DFT-r2SCAN run on Ce2Co3Si5 [Ibam, No. 72] finished: dNN(Co–Si) = 2.29 Å, dNN(Ce–Si) = 2.87 Å
DFT-r2SCAN run on La6Rh4Pd [I-42m, No. 121] finished: dNN(La–Pd) = 2.91 Å, dNN(La–Rh) = 2.94 Å
DFT-r2SCAN run on MAB phase Mo2AlB2 finished: nearest-neighbour B–B distance = 1.83 Å, dNN(Mo–B) = 2.31 Å, dNN(Al–B) = 2.38 Å
DFT-r2SCAN run on MoNi4Pt5 [P4/mmm] finished: dNN(Ni–Pt) = 2.61 Å, nearest-neighbour Mo–Mo distance = 2.72 Å
DFT-r2SCAN run on BaMg2AgSi [I4mm, No. 107] finished: dNN(Ag–Si) = 2.68 Å, dNN(Mg–Si) = 2.77 Å, dNN(Ba–Si) = 3.49 Å
DFT-r2SCAN run on ordered Ta2.5Nb2.5Rh [C2/m, No. 12] finished: dNN(Nb–Rh) = 2.78 Å, dNN(Ta–Nb) = 2.79 Å, dNN(Ta–Rh) = 2.79 Å, nearest-neighbour Nb–Nb distance = 2.80 Å
r2SCAN+rVV10 run on Ti2PoSe6 [C2/m, No. 12] finished: dNN(Ti–Se) = 2.52 Å, dNN(Po–Se) = 2.82 Å
DFT-r2SCAN run on Sr2Rh4SbAs3 [P-4m2, No. 115] finished: dNN(Rh–As) = 2.48 Å, dNN(Rh–Sb) = 2.57 Å, dNN(Sr–Rh) = 3.33 Å
DFT-r2SCAN run on SrAu4Ge2 [C2/m] finished: dNN(Au–Ge) = 2.56 Å, dNN(Sr–Au) = 3.22 Å
r2SCAN+U run on Ba2NpVO6 [C2/m, No. 12] finished: dNN(V–O) = 2.00 Å, dNN(Np–O) = 2.08 Å, dNN(Ba–O) = 2.92 Å
r2SCAN+rVV10 run on Cs3Ce2YSe6 [C2/m, No. 12] finished: dNN(Y–Se) = 2.90 Å, dNN(Ce–Se) = 2.99 Å, dNN(Cs–Se) = 3.58 Å
DFT-r2SCAN run on PbTc(PO4)2 [C2/m, No. 12] finished: dNN(P–O) = 1.51 Å, dNN(Tc–O) = 1.96 Å, dNN(Pb–O) = 2.61 Å
DFT-r2SCAN run on HfZr2Co4As4 [Pm] finished: dNN(Co–As) = 2.32 Å, dNN(Hf–As) = 2.64 Å, dNN(Zr–Co) = 2.71 Å
r2SCAN+rVV10 run on Cs4Pm3YS8 [R-3m] finished: dNN(Y–S) = 2.79 Å, dNN(Pm–S) = 2.83 Å, dNN(Cs–S) = 3.47 Å
DFT-r2SCAN run on CoRuZnSn [F-43m, No. 216] finished: dNN(Co–Sn) = 2.65 Å, dNN(Co–Zn) = 2.65 Å, dNN(Ru–Zn) = 2.65 Å
DFT-r2SCAN run on VFeCo2 [R-3m] finished: dNN(V–Co) = 2.44 Å, nearest-neighbour Fe–Fe distance = 2.51 Å, dNN(V–Fe) = 2.51 Å
r2SCAN+rVV10 run on Na2CaPuBr8 [P2/m, No. 10] finished: dNN(Pu–Br) = 2.75 Å, dNN(Ca–Br) = 2.78 Å, dNN(Na–Br) = 2.82 Å
DFT-r2SCAN run on HfCrCo [Amm2, No. 38] finished: nearest-neighbour Cr–Cr distance = 2.38 Å, nearest-neighbour Co–Co distance = 2.41 Å, dNN(Cr–Co) = 2.50 Å, dNN(Hf–Co) = 2.87 Å, dNN(Hf–Cr) = 2.87 Å
DFT-r2SCAN run on Sc6CrTe2 [P-62m, No. 189] finished: dNN(Sc–Cr) = 2.71 Å, dNN(Sc–Te) = 2.99 Å
DFT-r2SCAN run on TmCoSi2 [Cmcm] finished: dNN(Co–Si) = 2.19 Å, dNN(Tm–Si) = 2.98 Å
DFT-r2SCAN run on Li2BiNpSe4 [P2/m] finished: dNN(Li–Se) = 2.86 Å, dNN(Np–Se) = 2.94 Å, dNN(Bi–Se) = 2.95 Å
DFT-r2SCAN run on Cs2VOF5 [I4mm, No. 107] finished: dNN(V–O) = 1.61 Å, dNN(V–F) = 1.84 Å, dNN(Cs–F) = 3.16 Å
r2SCAN+rVV10 run on Ba3Sn2P4 [C2/c, No. 15] finished: dNN(Sn–P) = 2.45 Å, dNN(Ba–P) = 3.16 Å
DFT-r2SCAN run on MnGaGe [I4/mmm, No. 139] finished: dNN(Ga–Ge) = 2.49 Å, dNN(Mn–Ge) = 2.62 Å
r2SCAN+rVV10 run on CaC2O4·3H2O [P-1, No. 2] finished: dNN(H–O) = 0.97 Å, dNN(C–O) = 1.25 Å, dNN(Ca–O) = 2.38 Å
DFT-r2SCAN run on NdZn11 [I41/amd] finished: nearest-neighbour Zn–Zn distance = 2.56 Å, dNN(Nd–Zn) = 3.24 Å
DFT-r2SCAN run on Ba2Pd7 [R-3m, No. 166] finished: nearest-neighbour Pd–Pd distance = 2.70 Å, dNN(Ba–Pd) = 3.19 Å
DFT-r2SCAN run on ZnAlCrS4 [Imma, No. 74] finished: dNN(Zn–S) = 2.33 Å, dNN(Al–S) = 2.41 Å, dNN(Cr–S) = 2.41 Å
r2SCAN+rVV10 run on Li2BaIrCl8 [P-1, No. 2] finished: dNN(Ir–Cl) = 2.30 Å, dNN(Li–Cl) = 2.31 Å, dNN(Ba–Cl) = 3.12 Å
r2SCAN+rVV10 run on Sr2ZnBiAs [P21/m] finished: dNN(Zn–As) = 2.34 Å, dNN(Zn–Bi) = 2.74 Å, dNN(Sr–As) = 2.99 Å
DFT-r2SCAN run on Ti3Ta2Mo [P-1, No. 2] finished: nearest-neighbour Mo–Mo distance = 2.63 Å, dNN(Ti–Mo) = 2.67 Å, dNN(Ta–Mo) = 2.72 Å, dNN(Ti–Ta) = 2.80 Å
DFT-r2SCAN run on Ti2FeB2 [P4/mbm, No. 127] finished: nearest-neighbour B–B distance = 1.79 Å, dNN(Fe–B) = 2.30 Å, dNN(Ti–B) = 2.31 Å